First-principles data

Compound & Space group & Method & Result \\
\hline
InSe & R3m & SevenNet-l3i5+D3(BJ) (machine-learned potential) & unit cell volume (hexagonal axes, 12 atoms) 357.4 Å³; volume per atom 29.78 Å³ \\
La4GeP2 & Cmcm & r2SCAN+rVV10 & cell volume V (Z = 4) 839.2 Å³ \\
MgSiH2F8 & P-1 & r2SCAN+rVV10 & volume of the unit cell (12 atoms) 126.1 Å³ \\
Ga3In2N4Sb & R3m & LDA & volume of the conventional unit cell (hexagonal axes, Z = 3) 473.1 Å³; volume per atom 15.77 Å³ \\
InAlTe3 & P21/c & PET-OMAD-S (machine-learned potential) & cell volume V 662.1 Å³; number of atoms in the cell 20 \\
δ-TaN & - & HSE06 & volume of the unit cell 84.08 Å³; number of formula units Z 4 \\
NbPt & P2/m & HSE06 & unit cell volume (Z = 3) 95.99 Å³; volume per atom 16.00 Å³ \\
NbCuSi & Pnma & r2SCAN & cell volume (12 atoms) 167.2 Å³ \\
WP2 & C2/m & PBE & volume of the unit cell 178.2 Å³; number of atoms in the cell 12 \\
Cd3S2Se & I-4m2 & PET-MAD-S 1.6 (machine-learned potential) & unit cell volume (12 atoms) 317.6 Å³; volume per atom 26.47 Å³ \\
fluorite CdF2 & - & r2SCAN & unit cell volume 156.5 Å³; number of atoms in the cell 12; volume per atom 13.04 Å³ \\
NbK3O8 & I-42m & SevenNet-0 (machine-learned potential) & conventional cell volume (Z = 2) 390.4 Å³ \\
TiTaSr2O6 & Fm-3m & PBE & unit cell volume (Z = 4) 514.2 Å³; volume per atom 12.86 Å³ \\
PdCu3 & I4/mmm & r2SCAN+SOC & cell volume (8 atoms) 99.13 Å³ \\
Th3Cu2P2O4 & I4/mmm & r2SCAN & unit cell volume (22 atoms) 339.7 Å³; volume per atom 15.44 Å³ \\
Mo2MnBaO8 & R-3 & r2SCAN+U & volume of the conventional unit cell (hexagonal axes) 532.8 Å³; number of atoms in the cell 36 \\
Ru2Nb2TaN5 & P3m1 & r2SCAN & cell volume 106.2 Å³; number of formula units Z 1 \\
TiZrTe4 & P2/m & LDA & cell volume (6 atoms) 157.3 Å³ \\
Cu2La2SrBaS6 & Amm2 & r2SCAN & unit-cell volume 588.3 Å³; number of formula units Z 2 \\
TiPbN2 & R-3m & LDA & unit cell volume (hexagonal axes) 148.1 Å³; number of formula units Z 3 \\
Sn4TiO6 & P-421c & r2SCAN & unit cell volume 867.7 Å³; number of atoms in the cell 44; volume per atom 19.72 Å³ \\
Nb8TeSe3 & I4mm & r2SCAN+D3(BJ)-ATM & unit cell volume 478.3 Å³; number of formula units Z 2 \\
Nb2TaC3 & P63/mmc & r2SCAN & cell volume V (Z = 4) 268.8 Å³ \\
Ba4SeS3I4 & C2 & PET-OMat-S (machine-learned potential) & volume of the conventional unit cell (24 atoms) 942.5 Å³ \\